Computed values

monoclinic GaZn3Mg8Se12 in Cm, no. 8 | HSEsol | computed band gap with spin-orbit coupling 1.01 eV | density 3.91 g/cm³ | energy above competing phases 76 meV/atom
Ta2O4.667Se0.333 in C2/c, no. 15, substitutionally disordered alloy | HSE (remark: The cell didn't keep the structure that is given, since its atoms moved up to 0.9 Å from their sites, so its values are those of a distorted form) | computed band gap with spin-orbit coupling 1.94 eV